wurtzite AlN in P6_3mc was studied in HSE06, on r²SCAN+rVV10's cells, where its change in the HSE06 band gap for 1% of stretch in the plane equals -219.7 meV.